{"compound": "tetragonal W7Mo", "space_group": "P-4m2", "method": "GGA-PBEsol", "cell volume [Å³]": 127.1, "number of atoms in the cell": 8, "volume per atom [Å³]": 15.89}
{"compound": "C22F14", "space_group": "P21/c", "method": "r2SCAN+D3(BJ)", "cell volume (Z = 2) [Å³]": 770.4}